First-principles data

DFT (r2SCAN) predicts that TiVC (Pnma) has an electric field gradient (EFG) Vzz at titanium nuclei of -0.89 ×10²¹ V/m², a (Vxx − Vyy)/Vzz at the Ti site of 0.70, a size of the Ti NMR quadrupolar coupling CQ of 5.30 MHz, a highest zero-field quadrupole resonance frequency of the Ti nuclei of 1.08 MHz, an electric field gradient (EFG) Vzz at vanadium nuclei of -1.30 ×10²¹ V/m² and a (Vxx − Vyy)/Vzz at the V site of 0.77.
r²SCAN+U+rVV10 gives Fr₂MoI₆ (Fm-3m) an electric field gradient (EFG) Vzz at francium nuclei of 0.01 ×10²¹ V/m², an electric field gradient (EFG) Vzz at iodine nuclei of 23.6 ×10²¹ V/m², a (Vxx − Vyy)/Vzz at the I site of 0.00, a size of the I NMR quadrupolar coupling CQ of 393 MHz and a highest zero-field quadrupole resonance frequency of the I nuclei of 118 MHz.
DFT (r2SCAN) gives ZrRh4Zn2Ga (P4/mmm) an electric field gradient (EFG) Vzz at zirconium nuclei of 0.95 ×10²¹ V/m², a (Vxx − Vyy)/Vzz at the Zr site of 0.00, a size of the Zr NMR quadrupolar coupling CQ of 4.04 MHz, a highest zero-field quadrupole resonance frequency of the Zr nuclei of 1.21 MHz, an electric field gradient (EFG) Vzz at rhodium nuclei of -2.41 ×10²¹ V/m² and a (Vxx − Vyy)/Vzz at the Rh site of 0.10.
DFT (r2SCAN) predicts that YHf2Pt2 (I4/mmm) has an electric field gradient (EFG) Vzz at yttrium nuclei of 2.90 ×10²¹ V/m², a (Vxx − Vyy)/Vzz at the Y site of 0.00 and a (Vxx − Vyy)/Vzz at the Hf site of 0.00.
r²SCAN+rVV10 gives C₄H₁₆Cl₂N₂O₁₀ (P2₁/c) an electric field gradient (EFG) Vzz at nitrogen nuclei of -2.33 ×10²¹ V/m², a (Vxx − Vyy)/Vzz at the N site of 0.84, a size of the N NMR quadrupolar coupling CQ of 1.15 MHz, a highest zero-field quadrupole resonance frequency of the N nuclei of 1.11 MHz, an electric field gradient (EFG) Vzz at chlorine nuclei of -0.45 ×10²¹ V/m² and a (Vxx − Vyy)/Vzz at the Cl site of 0.53.
DFT (r2SCAN) predicts that ScPt₇P₂ (I4/mmm) has an electric field gradient (EFG) Vzz at scandium nuclei of -0.05 ×10²¹ V/m², a (Vxx − Vyy)/Vzz at the Sc site of 0.00, a size of the Sc NMR quadrupolar coupling CQ of 0.244 MHz, a highest zero-field quadrupole resonance frequency of the Sc nuclei of 0.052 MHz, an electric field gradient (EFG) Vzz at phosphorus nuclei of 0.58 ×10²¹ V/m² and a (Vxx − Vyy)/Vzz at the P site of 0.00.
DFT (r2SCAN) predicts that HfPdZn₄ (P6/mmm) has an electric field gradient (EFG) Vzz at hafnium nuclei of -25.4 ×10²¹ V/m², a (Vxx − Vyy)/Vzz at the Hf site of 0.00, a size of the Hf NMR quadrupolar coupling CQ of 2068 MHz, a highest zero-field quadrupole resonance frequency of the Hf nuclei of 443 MHz, an electric field gradient (EFG) Vzz at palladium nuclei of -2.40 ×10²¹ V/m² and a (Vxx − Vyy)/Vzz at the Pd site of 0.00.
DFT (r2SCAN) predicts that Y₃RhGe₃ (C2/m) has an electric field gradient (EFG) Vzz at rhodium nuclei of 5.01 ×10²¹ V/m² and a (Vxx − Vyy)/Vzz at the Rh site of 0.50.
r²SCAN+rVV10 gives NaY₂PaS₆ (R3) an electric field gradient (EFG) Vzz at sodium nuclei of 0.35 ×10²¹ V/m², a (Vxx − Vyy)/Vzz at the Na site of 0.00, a size of the Na NMR quadrupolar coupling CQ of 0.885 MHz, a highest zero-field quadrupole resonance frequency of the Na nuclei of 0.442 MHz, an electric field gradient (EFG) Vzz at protactinium nuclei of -1.04 ×10²¹ V/m² and a (Vxx − Vyy)/Vzz at the Pa site of 0.00.
r²SCAN+rVV10 gives C₄H₆Cl₄N₂Te (P-1) an electric field gradient (EFG) Vzz at tellurium nuclei of 18.9 ×10²¹ V/m² and a (Vxx − Vyy)/Vzz at the Te site of 0.60.
DFT (r2SCAN) predicts that tau-Ni₂₁Al₂B₆ has an electric field gradient (EFG) Vzz at aluminum nuclei of 0.00 ×10²¹ V/m², an electric field gradient (EFG) Vzz at boron nuclei of 0.24 ×10²¹ V/m², a (Vxx − Vyy)/Vzz at the B site of 0.00, a size of the B NMR quadrupolar coupling CQ of 0.234 MHz and a highest zero-field quadrupole resonance frequency of the B nuclei of 0.117 MHz.
DFT (r2SCAN) gives La₂CoAuN (P4/mmm) an electric field gradient (EFG) Vzz at lanthanum nuclei of -22.6 ×10²¹ V/m², a (Vxx − Vyy)/Vzz at the La site of 0.06, a size of the La NMR quadrupolar coupling CQ of 112 MHz, a highest zero-field quadrupole resonance frequency of the La nuclei of 24.1 MHz, an electric field gradient (EFG) Vzz at cobalt nuclei of -7.26 ×10²¹ V/m² and a (Vxx − Vyy)/Vzz at the Co site of 0.14.